Simulation summary

At the DFT-r2SCAN level, Al5P2As2Sb (Imm2, #44) shows a conventional cell volume of 461.4 Å³ and a number of formula units Z of 2.